Computed values

Compound & Symmetry & Theory & Result \\
\hline
CrAl2GaS6 & C2/c & r²SCAN with spin–orbit coupling & anisotropy constant K 0.014 MJ/m³; magnetic anisotropy energy (MAE) 0.017 meV per magnetic atom; spin-only saturation magnetization μ₀M_s 0.18 T \\
BaSrMnS3 & Cmcm & r²SCAN with spin–orbit coupling & anisotropy constant K 0.047 MJ/m³; magnetic anisotropy energy (MAE) 0.047 meV per magnetic atom \\
Co4ZrSc3 & P4/mmm & r²SCAN with spin–orbit coupling & anisotropy constant K 0.074 MJ/m³; spin-only saturation magnetization μ₀M_s 0.15 T \\
Co3Ti2Zr & P4/mmm & r²SCAN with spin–orbit coupling & anisotropy constant K -0.15 MJ/m³; magnetic anisotropy energy (MAE) -0.027 meV per magnetic atom; spin-only saturation magnetization μ₀M_s 0.39 T \\